Simulation summary

DFT (r2SCAN) run on Ti3Mn2Ga3 in P-62m finished: energy above hull = 109 meV/atom, cohesive energy = 3.94 eV/atom, states at Fermi level = 0.40 per eV per atom, unenhanced Sommerfeld coefficient = 7.52 mJ/(mol K²), density = 6.23 g/cm³